Q: What does r2SCAN+SOC give for holes in Hg3AsS4Cl (P63mc)?
A: The Seebeck coefficient (1e+18 cm⁻³ doping, 300 K) is 668 μV K⁻¹, the Seebeck coefficient (1e+19 cm⁻³ doping, 300 K) is 469 μV K⁻¹ and the Seebeck coefficient (1e+20 cm⁻³ doping, 300 K) is 270 μV K⁻¹.

Q: What does DFT-r2SCAN give for hexagonal GaPt4La (P-6m2)?
A: The stiffness coefficient c11 is 245 GPa, the stiffness coefficient c12 is 125 GPa, the stiffness coefficient c13 is 126 GPa, the stiffness coefficient c33 is 330 GPa and the stiffness coefficient c44 is 17.8 GPa.

Task: estimate the r2SCAN+rVV10 result for the (100) surface of EuCl2 (Pnma) (ending in Cl over Cl and 2 Eu).
Answer: site-projected magnetic moment of the outermost Eu atoms 6.88 μB

Task: estimate the DFT-HSE06 result for trigonal Cu2Pd3Mg (P-3m1) (remark: doubtful: it includes the strain energy of another functional's geometry).
Answer: ΔH_f -0.5 eV atom⁻¹

Q: What does HSE06+SOC give for conduction electrons in rhombohedral HfBi2CaO6 (R3)?
A: The Seebeck coefficient (1e+18 cm⁻³ doping, 900 K) is -705 μV K⁻¹, the Seebeck coefficient (1e+19 cm⁻³ doping, 900 K) is -506 μV K⁻¹, the Seebeck coefficient (1e+20 cm⁻³ doping, 900 K) is -310 μV K⁻¹ and the Seebeck coefficient (1e+21 cm⁻³ doping, 900 K) is -126 μV K⁻¹.

Q: What does HSE06+D3(BJ) give for rhombohedral Al2CdS4 (R-3m)?
A: The lowest zone-center optical phonon frequency (negative if imaginary) is 54.04 cm^-1.

Q: What does MACE-MPA-0 (machine-learned potential) give for tetragonal YMg2 (I4/mmm)?
A: The lowest zone-center optical phonon frequency (negative if imaginary) is 128.7 cm^-1.

Q: What does rVV10 give for a neutral S monovacancy (V_S) (site 4 of 8) in trigonal Mo2WZrS8 (P3m1) (cell size N_atoms = 36)?
A: The N(E) within ~0.4 eV of E_F is 0.254 states/eV per atom.

Q: What does r2SCAN+rVV10 give for orthorhombic BiSnAu2 (Pmmn)?
A: The abs. cross section per particle volume (small sphere in water, 400–700 nm) is 15 μm²/μm³ and the abs. cross section per particle volume (small sphere in water, 700–1350 nm) is 2.8 μm²/μm³.

Q: What does DFT-r2SCAN give for FeNi (I41/amd)?
A: The abs. cross section per particle volume (small sphere in water, 400–700 nm) is 14 μm²/μm³ and the abs. cross section per particle volume (small sphere in water, 700–1350 nm) is 4.9 μm²/μm³.

Task: estimate the vdW-DF2 result for monoclinic CdMg3SSeTe2 (Cm).
Answer: CBM effective mass 0.17 m_e

Task: estimate the DFT-r2SCAN result for Ba2AuZnSn2 (P-6m2) (remark: metallic, and in good metals electrons carry most of the heat).
Answer: Pugh's ratio B/G 1.82, P-wave velocity V_P 3.33 km/s, transverse sound velocity 1.88 km/s, Debye sound velocity v_D 2.09 km/s, Θ_D 196 K and amorphous limit of the lattice thermal conductivity 0.39 W/(m·K)

Task: estimate the PET-OMat-S (machine-learned potential) result for tetragonal Ni2MnAs (P4/mmm) ((001)-plane biaxial strain: -2.4%).
Answer: volume 12 Å³ per atom

Q: What does DFT-r2SCAN give for monoclinic MnMgCa2Se4 (P2/m) (T/K = 600)?
A: The lattice heat conductivity is 1.7 W/(m·K), the isotopically pure lattice thermal conductivity is 1.7 W/(m·K), the κ_ph with boundary scattering for 100 nm grains is 1.4 W/(m·K), the phonon thermal diffusivity is 0.95 mm²/s, the heat capacity at constant volume (C_v) is 1.77 MJ/(m³ K) and the specific-heat-weighted anharmonic phonon linewidth in percent of frequency is 6.3.

Q: What does DFT-r2SCAN give for monoclinic Re2TlO2F6 (C2/m)?
A: The NN Re–O separation is 1.86 Å, the NN Re–F separation is 1.92 Å and the NN Tl–F separation is 2.81 Å.

Task: estimate the r2SCAN with HSE06 band edges result for a substitutional F impurity at the O site (F_O) in tetragonal Sc2Pr2BaO7 (P42/mnm) (lattice site 8j, frac. coords. 0.31 0.31 0.29, grown under conditions where the defect forms most readily) (remark: further charges may be stable).
Answer: midgap formation energy -1.18 eV

Q: What does DFT-PBEsol give for tetragonal HgLiFrS2 (I-4m2) (+2.25% shear, axes [110] and [001])?
A: The lowest zone-center optical phonon frequency (negative if imaginary) is 39.86 cm^-1.

Q: What does DFT-r2SCAN give for rhombohedral RuMg3O6 (R-3)?
A: The N(E_F) is 0.31 per eV per atom.

Q: What does DFT-r2SCAN give for monoclinic Pt4NiV (C2/m)?
A: The V 3d projected DOS at the Fermi level (states/eV per V atom) is 1.35, the Ni 3d projected DOS at the Fermi level (states/eV per Ni atom) is 1.30 and the Pt 5d projected DOS at the Fermi level (states/eV per Pt atom) is 0.57.

Q: What does DFT-r2SCAN give for orthorhombic CoSrSi2 (Cmcm)?
A: The perceptual lightness L* is 67, the CIELAB a* is 5, the b* value is 3 and the C*_ab is 6.

Q: What does DFT-PBEsol give for Hf4GaPbAs6 (I-42m)?
A: The lowest zone-center optical phonon frequency (negative if imaginary) is 58.06 cm^-1.

Q: What does DFT-r2SCAN give for the (0001) surface of Sc2Al (P63/mmc) (ending in half a plane of Sc over ScAl)?
A: The direction-averaged surface stress (tensile positive) is 0.6 N/m.

In the lab, Gd (phase not stated) shows a saturation moment per atom of 7.63 μB (observed saturation moment).
Q: What does DFT-r2SCAN give for Gd (Fm-3m)?
A: The magnetization M is 0.0 Bohr magnetons per atom.

Task: estimate the r2SCAN+rVV10 result for stannite-type SnCdCu2Te4 (110) (Cu2Te2-terminated, with CdSnTe2 beneath, from the bulk band edges).
Answer: VBM depth below vacuum 5.2 eV